[rev-vdW-DF2] TlBeCl4 (P-3): conventional cell volume = 285.0 Å³, number of atoms in the cell = 12
[r2SCAN meta-GGA] EuMg2As2 (P-3m1): conventional cell volume = 121.2 Å³, number of atoms in the cell = 5, volume per atom = 24.23 Å³
[rMS-RPBEl] NbMoCr2C2 (Pm): conventional cell volume (Z = 1) = 68.90 Å³
[r2SCAN meta-GGA] Cu6FeTiSe8 (P-42m): conventional cell volume = 348.5 Å³, number of atoms in the cell = 16
[r2SCAN meta-GGA] CaGa2Si2O8 (C2/c): conventional cell volume (104 atoms) = 1401 Å³
[DFT (PBEsol)] RaSr2Cd6As6 (P-31m): conventional cell volume = 391.3 Å³, number of formula units Z = 1
[HSE06 hybrid DFT] InSi8P (R3m): conventional cell volume (hexagonal axes) = 633.0 Å³, number of atoms in the cell = 30, volume per atom = 21.10 Å³
[r2SCAN meta-GGA] MoON (Pc): conventional cell volume (12 atoms) = 135.8 Å³
[DFT (PBEsol)] Li2PbCl4 (C2/m): conventional cell volume = 357.0 Å³, number of formula units Z = 2, volume per atom = 25.50 Å³
[r2SCAN+rVV10] Th3BSe2 (C2/m): conventional cell volume (24 atoms) = 601.9 Å³
[r2SCAN meta-GGA] Tl2MgZrS4 (C2/c): conventional cell volume = 747.8 Å³, number of formula units Z = 4
[r2SCAN0] face-centered cubic Ag: conventional cell volume (4 atoms) = 69.76 Å³
[DFT-LDA] ZrSe2 (P4_2/nmc): conventional cell volume = 136.7 Å³, number of atoms in the cell = 6
[r2SCAN+rVV10] CuSc2O4 (C2/c): conventional cell volume (56 atoms) = 676.5 Å³
[PET-MAD-S 1.6 (machine-learned potential)] HfZrSiGe (Pm): conventional cell volume = 143.1 Å³, number of formula units Z = 2, volume per atom = 17.89 Å³
[r2SCAN meta-GGA] Ge2Bi2Te5 (Cm): conventional cell volume = 601.6 Å³, number of formula units Z = 2, volume per atom = 33.42 Å³
[PBE+D3(BJ)] P2SeS2 (Cm): conventional cell volume (20 atoms) = 388.1 Å³
[r2SCAN meta-GGA] V4S9Br4 (P4/nmm): conventional cell volume (34 atoms) = 887.1 Å³, volume per atom = 26.09 Å³
[DFT (PBEsol)] Pb3VN3 (Cmcm): conventional cell volume = 507.2 Å³, number of formula units Z = 4
[r2SCAN meta-GGA] YCoGa2 (Cmcm): conventional cell volume (Z = 4) = 274.1 Å³
[DFT (PBE)] KCo2Se2 (I4/mmm): conventional cell volume = 201.3 Å³, number of atoms in the cell = 10, volume per atom = 20.13 Å³
[rVV10] Ti4STe7 (P3m1): conventional cell volume = 328.6 Å³, number of formula units Z = 1
[DFT (PBEsol)] ZrAuIn (F-43m): conventional cell volume (Z = 4) = 263.8 Å³, volume per atom = 21.98 Å³
[optB86b-vdW] K2P2S6 (Immm): conventional cell volume (20 atoms) = 504.6 Å³, volume per atom = 25.23 Å³